Simulation summary

DyMoO4F [P21/c, monoclinic], 300 K by r²SCAN -> frequency at 50% cumulative lattice thermal conductivity 44 cm^-1, frequency at 90% cumulative lattice thermal conductivity 220 cm^-1
AgAl3As2Te2 [P-4m2, tetragonal], 600 K by r²SCAN+rVV10 -> frequency at 50% cumulative lattice thermal conductivity 68 cm^-1, frequency at 90% cumulative lattice thermal conductivity 188 cm^-1
Ga2GeO5 [Pnnm, orthorhombic], 600 K by r²SCAN -> frequency at 50% cumulative lattice thermal conductivity 74 cm^-1, frequency at 90% cumulative lattice thermal conductivity 346 cm^-1
Mg2Al3TiS8 [R-3m], at 600 K by r²SCAN -> frequency at 50% cumulative lattice thermal conductivity 66 cm^-1, frequency at 90% cumulative lattice thermal conductivity 201 cm^-1
Ag2MnCr2S6 [C2/m, monoclinic], 300 K by r²SCAN -> frequency at 50% cumulative lattice thermal conductivity 103 cm^-1, frequency at 90% cumulative lattice thermal conductivity 191 cm^-1
Cs2GeS4 [C2/m, monoclinic], 300 K by r²SCAN+rVV10 -> frequency at 50% cumulative lattice thermal conductivity 24 cm^-1, frequency at 90% cumulative lattice thermal conductivity 51 cm^-1
Ca2PtGaO6 [P21/c, monoclinic], 300 K by r²SCAN -> frequency at 50% cumulative lattice thermal conductivity 76 cm^-1, frequency at 90% cumulative lattice thermal conductivity 177 cm^-1
wurtz-kesterite Li2ZnGeSe4, 600 K by r²SCAN -> frequency at 50% cumulative lattice thermal conductivity 32 cm^-1, frequency at 90% cumulative lattice thermal conductivity 69 cm^-1
LaMgAuP2 [P3m1, trigonal], 300 K by r²SCAN -> frequency at 50% cumulative lattice thermal conductivity 30 cm^-1, frequency at 90% cumulative lattice thermal conductivity 171 cm^-1
Sc3CrO6 [R-3, rhombohedral], 300 K by r²SCAN+U -> frequency at 50% cumulative lattice thermal conductivity 94 cm^-1, frequency at 90% cumulative lattice thermal conductivity 233 cm^-1
Cu2HgGeSeS3 [Cm, monoclinic], 300 K by r²SCAN -> frequency at 50% cumulative lattice thermal conductivity 26 cm^-1, frequency at 90% cumulative lattice thermal conductivity 84 cm^-1
ordered Ga0.25Al1.75O3 [R-3, rhombohedral], 300 K by r²SCAN -> frequency at 50% cumulative lattice thermal conductivity 99 cm^-1, frequency at 90% cumulative lattice thermal conductivity 300 cm^-1
Ca2BiH [P4/nmm, tetragonal], 300 K by r²SCAN -> frequency at 50% cumulative lattice thermal conductivity 49 cm^-1, frequency at 90% cumulative lattice thermal conductivity 184 cm^-1
NiInGaF6 [P312], at 300 K by r²SCAN+U -> frequency at 50% cumulative lattice thermal conductivity 102 cm^-1, frequency at 90% cumulative lattice thermal conductivity 230 cm^-1
CaN [C2/m, monoclinic], 300 K by r²SCAN -> frequency at 50% cumulative lattice thermal conductivity 92 cm^-1, frequency at 90% cumulative lattice thermal conductivity 228 cm^-1
Cu2Ti3O8 [C2/m], at 300 K by r²SCAN -> frequency at 50% cumulative lattice thermal conductivity 77 cm^-1, frequency at 90% cumulative lattice thermal conductivity 240 cm^-1
PtSnS4 [P2/m, monoclinic], 300 K by r²SCAN+rVV10 -> frequency at 50% cumulative lattice thermal conductivity 70 cm^-1, frequency at 90% cumulative lattice thermal conductivity 126 cm^-1
Sr4FeRuO8 [Cmmm, orthorhombic], 300 K by r²SCAN+U -> frequency at 50% cumulative lattice thermal conductivity 63 cm^-1, frequency at 90% cumulative lattice thermal conductivity 238 cm^-1
cubic RuSe2, 600 K by r²SCAN -> frequency at 50% cumulative lattice thermal conductivity 104 cm^-1, frequency at 90% cumulative lattice thermal conductivity 188 cm^-1
SrZnV2O7 [P21/c, monoclinic], 300 K by r²SCAN -> frequency at 50% cumulative lattice thermal conductivity 52 cm^-1, frequency at 90% cumulative lattice thermal conductivity 138 cm^-1
LaGaIrO6 [P-31c, trigonal], 600 K by r²SCAN -> frequency at 50% cumulative lattice thermal conductivity 56 cm^-1, frequency at 90% cumulative lattice thermal conductivity 168 cm^-1
NaCl-type ScS, 300 K by r²SCAN -> frequency at 50% cumulative lattice thermal conductivity 87 cm^-1, frequency at 90% cumulative lattice thermal conductivity 124 cm^-1
PbAc3Ga5O14 [P321, trigonal], 600 K by r²SCAN -> frequency at 50% cumulative lattice thermal conductivity 52 cm^-1, frequency at 90% cumulative lattice thermal conductivity 390 cm^-1
AlB12C2 [Cm], at 600 K by r²SCAN -> frequency at 50% cumulative lattice thermal conductivity 149 cm^-1, frequency at 90% cumulative lattice thermal conductivity 433 cm^-1
Co4MnSe8 [F-43m], at 300 K by r²SCAN -> frequency at 50% cumulative lattice thermal conductivity 42 cm^-1, frequency at 90% cumulative lattice thermal conductivity 90 cm^-1
pyrite FeS2, 600 K by r²SCAN -> frequency at 50% cumulative lattice thermal conductivity 180 cm^-1, frequency at 90% cumulative lattice thermal conductivity 311 cm^-1
WMoTeSe3 [P-6m2], at 300 K by r²SCAN+rVV10 -> frequency at 50% cumulative lattice thermal conductivity 66 cm^-1, frequency at 90% cumulative lattice thermal conductivity 110 cm^-1
Ba3AgSbO6 [R-3c, rhombohedral], 300 K by r²SCAN -> frequency at 50% cumulative lattice thermal conductivity 39 cm^-1, frequency at 90% cumulative lattice thermal conductivity 186 cm^-1
AgCuAl2S4 [I-42m], at 300 K by r²SCAN -> frequency at 50% cumulative lattice thermal conductivity 60 cm^-1, frequency at 90% cumulative lattice thermal conductivity 205 cm^-1
HoMoO4F [P21/c, monoclinic], 300 K by r²SCAN -> frequency at 50% cumulative lattice thermal conductivity 44 cm^-1, frequency at 90% cumulative lattice thermal conductivity 212 cm^-1
otavite (CdCO3) [R-3c, rhombohedral], 300 K by r²SCAN -> frequency at 50% cumulative lattice thermal conductivity 63 cm^-1, frequency at 90% cumulative lattice thermal conductivity 149 cm^-1
SrPtSbO6 [P312, trigonal], 300 K by r²SCAN -> frequency at 50% cumulative lattice thermal conductivity 61 cm^-1, frequency at 90% cumulative lattice thermal conductivity 134 cm^-1